Simulation summary

lanthanum yttrium oxide (#148) / DFT (r2SCAN) / calculated bandgap energy: 4.52 eV
IrSi64 (#215) / hybrid DFT (HSE06) / calculated bandgap energy: 0.00 eV
BaCuScSe3 (#11) / hybrid DFT (HSE06) / calculated bandgap energy: 1.22 eV
ScInCS (#10), +1% uniaxial deformation along [001] / DFT (PBEsol) / calculated bandgap energy: 0.00 eV